First-principles data

We ran DFT-PBEsol on the point defect Fe(P)⁰ (site 1 of 4) in monoclinic Fe₃CoP₄ (space group No. 6) (supercell of 32 atoms) and found that its DOS within ~0.4 eV of EF is 0.601 states/eV per atom, its DOS spin polarization near EF is -12.66 %, its total spin moment ms of the cell is 6.366 Bohr magnetons and its maximum local spin moment is 2.765 Bohr magnetons.